{"compound": "V2MoMn", "space_group": "Fm-3m", "method": "DFT (r2SCAN)", "volume per atom [Å3/atom]": 13.7}
{"compound": "GaNaTe2", "space_group": "#115", "system": "-1% biaxial strain in the (001) plane", "method": "DFT (r2SCAN)", "volume per atom [Å3/atom]": 33.7}
{"compound": "Mg2LaSi2", "space_group": "#139", "method": "SCAN+rVV10", "volume per atom [Å3/atom]": 21.3}
{"compound": "Al2MgN2", "space_group": "#194", "method": "DFT (r2SCAN)", "volume per atom [Å3/atom]": 11.2}